At the r2SCAN meta-GGA level, the (110) surface plane of orthorhombic zinc silicon nitride in Pna21, #33 (ZnN-terminated, with Zn beneath) shows an energy of occupied surface states above the valence band maximum of 1.51 eV, an energy separation of unfilled surface states below the conduction-band bottom of 0.68 eV and an azimuthally averaged tensile surface stress of -0.7 N/m. According to r2SCAN meta-GGA, the (10-10) surface of BaAg2MgV2O8 in P-3 (ending in O (out of AgVO2) over AgVO (out of AgVO2) and O) has an energy of occupied surface states above the valence band maximum of 0.21 eV and an azimuthally averaged tensile surface stress of 1.7 N/m.